Simulation summary

Cu₂MgBaSi₂ (P3̄m1) was studied in r²SCAN, where its wavelength (dip in reflectance) equals 610 nm and its reflectance (dip in reflectance) equals 34 %. Within r²SCAN, Al₂Au₃CuZr₂ (P3m1) is found to have a reflectance (450 nm) of 49 %, a reflectance (550 nm) of 49 %, a reflectance (633 nm) of 49 % and a reflectance (650 nm) of 49 %. Within PBEsol, the Mg_Ru defect in WC-type RuB (1 in 18) is found to have a density of states within about 0.4 eV of the Fermi level of 0.305 states/eV per atom. Within r²SCAN, Co₄FeHf₅ (P4/mmm) is found to have a resistivity times mean free path along worst axis of 16.9 ×10⁻¹⁶ Ω m² and a spin polarisation of current of 60 %. Within r²SCAN, Ti₂O₂N (P3̄m1) is found to have an energy of formation of -2.6 eV/atom. Rh₂Mg (P6₃/mmc) was studied in r²SCAN, where its unscreened plasma energy of free electrons equals 4.89 eV, its least unscreened plasma energy over polarisations equals 3.36 eV, its lowest plasmon equals 9.45 eV, its plasmonic quality −ε1/ε2 at 633 nm equals 0.27, its sunlight absorbed by an opaque piece equals 34 % and its daylight through a 10 nm film equals 20 %. Within r2SCAN+rVV10, WCu₂Te₄ (I4̄2m) is found to have an energy of formation of -0.1 eV/atom. Within r2SCAN+U shifted to the HSE06 gap, Li2MnV(PO4)2(OH)2 (P-1) is found to have a computed onset above band gap of 0.01 eV, an onset of direct absorption at 10 per μm of 2.74 eV, a direct absorption at 589 nm of 0.00 per μm and an efficiency of an ideal solar cell 0.5 μm thick by direct absorption of 5.5 %. Within r²SCAN, MgBi₂O₄ (C2/m) is found to have a computed least direct gap of 3.04 eV and a computed band gap with spin-orbit coupling of 2.49 eV. Within HSE06, Be₂Si₂BiAs₃ (C2) is found to have an onset of strong absorption (10 per μm) of 2.651 eV, a reflectance at 589 nm of 32.57 %, a refractive index at 589 nm of 3.659, an extinction coefficient at 589 nm of 0.027, a refractive index at 193 nm of 1.855 and an extinction coefficient at 193 nm of 2.881. Ni₄Ir₃ (I4/mmm) was studied in PBEsol, where its volume equals 12 Å³/atom. Sc₁₆O₁₅(0001) surface (R3̄m) (4 Sc termination above 4 O and 4 Sc) was studied in r²SCAN, where its work function equals 4.1 eV. PtCoO₂(0001) with a TaC(100) overlayer, coincidence cell 2 was studied in r2SCAN+rVV10, where its work of separation equals 4.82 J/m², its shortest distance across equals 2.11 Å and its contact potential equals -1.57 eV. Within r²SCAN, a nearest-neighbor O_Se–N_Se pair in 2H-WSe₂ (P6₃/mmc) is found to have a binding energy (positive if they attract) (N_Se(-1) + O_Se(0) → N_Se–O_Se(-1)) of 0.14 eV. Within HSE06, Y₂CTe (R3m) is found to have a computed band gap of 0.2 eV. YBiFe2O6 (R3) was studied in r2SCAN+U, where its energy above hull equals 41 meV/atom, its density equals 6.97 g/cm³ and its formation energy with spin-orbit coupling equals -2.116 eV/atom. Within r2SCAN+rVV10, Zn₂NiB₂F₁₄ (R3̄) is found to have a bulk modulus of 39 GPa. AlV (Cmcm) was studied in HSEsol, where its computed band gap equals 0.0 eV. CoCr₂P₃ (Pnma) (double counting: fixed, bands: pbesol, kelvin: 600) was studied in PBEsol+DMFT at 600 K with a fixed double counting, where its magnetic ions' share of the states at the poorer edge of the gap by DMFT, taken as 0 if there is no gap or a wide band sets it equals 0.00 %. N on O's site in GaAlO3 (R32) (site 9e at 0.71 0 0.5) was studied in HSE06 (remark: further charges may be stable), where its transition level above valence band (+3/+1) equals 1.27 eV, its transition level below conduction band (+3/+1) equals 4.77 eV, its transition level above valence band (+1/0) equals 1.49 eV, its transition level below conduction band (+1/0) equals 4.54 eV, its transition level above valence band (0/-1) equals 2.44 eV and its transition level below conduction band (0/-1) equals 3.59 eV. Bi substituting for Hf in HfTi4N5 (I4/mmm) (1 in 5) was studied in PBEsol, where its density of states within about 0.4 eV of the Fermi level equals 0.417 states/eV per atom. Dy6TeO12 (R-3) was studied in r2SCAN shifted to the HSE06 gap, where its refractive index at long wavelengths equals 1.92, its electronic permittivity equals 3.70, its refractive index at 589 nm equals 1.95, its birefringence at long wavelengths equals 0.021, its birefringence at 589 nm equals 0.021 and its Abbe number equals 46. Within r²SCAN, SnY₂Rb₂O₆ (C2/m) is found to have a computed band gap of 3.7 eV. CdZn2S3 (C2221) was studied in r²SCAN, where its volume equals 21 Å³/atom. Within r²SCAN, CrMoW₄ (P4/mmm) is found to have a permittivity at 633 nm (ε1) of 3.4 and a permittivity at 633 nm (ε2) of 27. Na₂S₄O₆·2H₂O (C2) was studied in r²SCAN, where its highest phonon frequency equals 3746 cm-1, its highest longitudinal phonon frequency at gamma equals 3737 cm-1, its mean phonon frequency equals 690 cm-1, its Debye temperature of the mean phonon frequency equals 1324 K, its widest phonon gap equals 1999 cm-1 and its zero point energy equals 128.3 meV/atom. Within r²SCAN, Hf4MoC3N2 (R-3m) is found to have an energy of formation of -1.2 eV/atom. Within HSE06, the Ge_Sb defect in In₄P₂AsSb (P4̄m2) (1 in 4) is found to have a computed gap between filled and empty levels of 0.000 eV and a largest spin moment on one atom of 0.222 μB. BiGaMg (F4̄3m) was studied in r2SCAN+rVV10, where its energy above hull equals 155 meV/atom, its cohesive energy equals 2.48 eV/atom, its density equals 6.37 g/cm³ and its formation energy with spin-orbit coupling equals 0.000 eV/atom. Hg₂Cd₂SeS₃ (C2) was studied in r²SCAN, where its density equals 6.267 g/cm³, its mean distance to the nearest neighbour equals 2.563 Å, its lattice constant a equals 13.35 Å, its lattice constant b equals 5.963 Å, its lattice constant c equals 5.960 Å and its β of the conventional cell equals 116.5 °. Ca3Cu2O5 (Immm) was studied in r²SCAN, where its mean Bader basin volume (Ca) equals 11.3 Å³, its mean Bader basin volume (Cu) equals 11.1 Å³ and its mean Bader basin volume (O) equals 12.9 Å³. Within PBEsol, In₂O₃ (C2/m) (remark: doubtful) is found to have a static permittivity of 23.